First-principles data

Crystal	Space group	Functional	Result
Mg4Cd2In2Te	P-3m1	DFT-r2SCAN	density 5.19 g/cc; ΔE vs. competing phases 226 meV/atom; E_coh 1.88 eV atom⁻¹; D(E_F) 0.39 per eV per atom
Ag2MgSiSe4	I-42m	r2SCAN+rVV10	density 4.89 g/cc; ΔE vs. competing phases 55 meV/atom; E_coh 3.55 eV atom⁻¹
LaCdAsO	P4/nmm	DFT-HSE06	theoretical direct gap E_g^dir 1.84 eV
ZrCl4	Pca21	DFT-HSE06	theoretical band gap 4.85 eV